Q: What does MACE-MPA-0 (machine-learned potential) give for D03 Mg3Y?
A: The conventional cell volume is 392.4 Å³ and the number of formula units Z is 4.

Task: estimate the r²SCAN result for Ti8Fe6IrPt (I4/mmm).
Answer: conventional cell volume (32 atoms) 426.2 Å³ and volume per atom 13.32 Å³

Task: estimate the r²SCAN+D4 result for SbNF8 (Cm, #8).
Answer: conventional cell volume 302.0 Å³ and number of formula units Z 2

Task: estimate the MACE-MPA-0 (machine-learned potential) result for HfZr2TiO8 (Amm2, #38).
Answer: conventional cell volume 272.0 Å³ and number of formula units Z 2